Crystal & Symmetry & System & Functional & Remark & Sommerfeld coefficient γ [mJ/(mol K²)] \\
\hline
CaCo$_{2}$SiGe & Fmm2 & - & PBEsol+DMFT & - & 5.850 \\
RuNi$_{2}$Pt$_{2}$Pd & P4/mmm & - & PBEsol+DMFT & - & 33.246 \\
LuScTi$_{4}$Co$_{6}$ & I4/mmm & at 2.5 GPa & PBEsol+DMFT & - & 50.80 \\
Ti2SiMoC4 & P3m1 & - & PBEsol+DMFT & - & 5.928 \\
WCo$_{4}$Pt & F$\bar{4}$3m & - & PBEsol+DMFT & - & 45.678 \\
Lu$_{3}$IrCo$_{2}$ & P$\bar{3}$m1 & - & PBEsol+DMFT & - & 12.192 \\
VFeRhPt & Pmmm & +1% uniaxial strain along [001] & PBEsol+DMFT & - & 33.548 \\
Ti$_{3}$Cu$_{2}$Zn & P4/mmm & - & PBEsol+DMFT & - & 43.458 \\
CaFeRhP$_{2}$ & F222 & F222 order & PBEsol+DMFT & - & 9.080 \\
TaNb3Co8Al4 & Pm-3m & - & PBEsol+DMFT & - & 92.85 \\
Fe$_{2}$Ir & Cmcm & - & PBEsol+DMFT & not the ground state & 14.490 \\
Pd$_{6}$AgAu$_{3}$Sn$_{2}$ & Cm & - & PBEsol+DMFT & - & 8.10 \\
Ti2Mg & C2/m & - & PBEsol+DMFT & - & 5.829 \\
Zr$_{3}$Co$_{2}$Ga$_{3}$ & P$\bar{6}$2m & +4.5% shear strain between [1-100] and [0001] & PBEsol+DMFT & - & 12.784 \\
NbFe$_{3}$ & Pm$\bar{3}$m & - & PBEsol+DMFT & - & 36.524 \\
Rb2ScRuO6 & Fm-3m & in the K2ScRuO6 lattice & PBEsol+DMFT & - & 14.46 \\
cubic perovskite BaMoO$_{3}$ & - & - & PBEsol+DMFT & - & 8.360 \\
LaCoNiAs$_{2}$ & I$\bar{4}$m2 & -3% uniaxial strain along [001] & PBEsol+DMFT & - & 13.735 \\
La$_{3}$Fe$_{2}$Ge$_{4}$ & C2/m & +1.2% shear strain between [100] and [010] & PBEsol+DMFT & - & 25.821 \\
Pt$_{2}$Cu & - & (001) slab, about 11 Å thick, with Pd for the outermost Pt & PBEsol+DMFT & - & 10.008 \\
Sr$_{3}$RuO$_{6}$ & C2/m & -1% uniaxial strain along [100] & PBEsol+DMFT & - & 61.90 \\
Co$_{3}$Ga$_{2}$Ge$_{2}$ & Immm & - & PBEsol+DMFT & - & 9.128 \\
TaMoAsP & Imm2 & +1.5% uniaxial strain along [100] & PBEsol+DMFT & - & 3.660 \\
Sc2Ni2GaSi & C2/m & - & PBEsol+DMFT & - & 12.138 \\